Computed values

compound  space group  functional  depth of the hole polaron level [eV]  stabilisation energy of the self-trapped hole relative to the delocalised hole [eV]
Sr3(BO3)As  P63/mmc  r2SCAN  0.66  0.19